First-principles data

DFT (r2SCAN) predicts that KMn$_{2}$H$_{5}$ [No. 23] has a volume of 14.1 Å³/atom.